Computed values

We ran r2SCAN+U on layered LiCoO2 (R-3m) and found that its cell volume V (hexagonal axes) is 95.52 Å³ and its number of atoms in the cell is 12.
We ran r²SCAN on Cs2TlRh3F12 (R-3m) and found that its cell volume V (hexagonal axes) is 927.2 Å³, its number of formula units Z is 3 and its volume per atom is 17.17 Å³.
When Ba2Mn4As2Se3 (I-4m2) is calculated with r2SCAN+rVV10, the cell volume V (Z = 2) is 549.8 Å³ and the volume per atom is 24.99 Å³.
When Tl2SiS3 (P-1) is calculated with GGA-PBE, the cell volume V (Z = 2) is 384.6 Å³.
We ran PET-OMat-S (machine-learned potential) on InGa3Al2N6 (R3) and found that its cell volume V (hexagonal axes) is 431.5 Å³, its number of formula units Z is 3 and its volume per atom is 11.99 Å³.
We ran PET-OMat-S (machine-learned potential) on Na5GaGe2 (P21/m) and found that its cell volume V is 433.3 Å³ and its number of atoms in the cell is 16.
When ZrNbVGe6 (P2) is calculated with HSE06, the cell volume V (Z = 1) is 144.3 Å³.
When Si3C2 (Cm) is calculated with GGA-PBE, the cell volume V is 240.1 Å³ and the number of atoms in the cell is 20.
When Pb4S3Se (Imma) is calculated with SevenNet-0 (machine-learned potential), the cell volume V is 891.6 Å³, the number of formula units Z is 4 and the volume per atom is 27.86 Å³.
We ran PET-OMat-S (machine-learned potential) on MnAuAg (I4mm) and found that its cell volume V (6 atoms) is 101.3 Å³.
When CaCuGeH (P4/nmm) is calculated with MACE-MPA-0 (machine-learned potential), the cell volume V is 127.9 Å³ and the number of atoms in the cell is 8.
We ran r²SCAN on ScHfTaNbC4 (P2/m) and found that its cell volume V (Z = 1) is 93.92 Å³ and its volume per atom is 11.74 Å³.
We ran MACE-MPA-0 (machine-learned potential) on Ca3ZnO (Pm-3m) and found that its cell volume V is 114.1 Å³ and its number of atoms in the cell is 5.
We ran rev-vdW-DF2 on NaTbSe2 (R-3m) and found that its cell volume V (hexagonal axes, 12 atoms) is 305.9 Å³ and its volume per atom is 25.49 Å³.
When Ag2Cu2InSn (I4mm) is calculated with GGA-PBEsol, the cell volume V is 211.4 Å³ and the number of atoms in the cell is 12.
We ran PET-OMAD-S (machine-learned potential) on vacancy-ordered double perovskite Cs2SnCl6 (Fm-3m) and found that its cell volume V (36 atoms) is 1108 Å³.
We ran r2SCAN+SOC on SrAg2SiSSe3 (P1) and found that its cell volume V (Z = 1) is 195.0 Å³ and its volume per atom is 24.38 Å³.
When BaCaRh2O8 (C2) is calculated with GGA-PBEsol, the cell volume V is 359.3 Å³ and the number of atoms in the cell is 24.
When CdP2 (I4122) is calculated with r2SCAN+rVV10, the cell volume V (Z = 4) is 264.5 Å³ and the volume per atom is 22.04 Å³.
When ScAlPAs (Pmn21) is calculated with GGA-PBE, the cell volume V is 184.1 Å³, the number of atoms in the cell is 8 and the volume per atom is 23.01 Å³.
When MgZnO2 (Pmmn) is calculated with LDA+U, the cell volume V is 73.74 Å³ and the number of formula units Z is 2.
We ran GGA-PBE on SrLa3Co4P4 (P4mm) and found that its cell volume V is 256.1 Å³ and its number of formula units Z is 1.
We ran PET-OMAD-S+D3(BJ) (machine-learned potential) on La2SiBr2 (P-3m1) and found that its cell volume V (Z = 1) is 150.2 Å³.
We ran r²SCAN on AgAlTe2 (I-42d) and found that its cell volume V is 491.7 Å³, its number of atoms in the cell is 16 and its volume per atom is 30.73 Å³.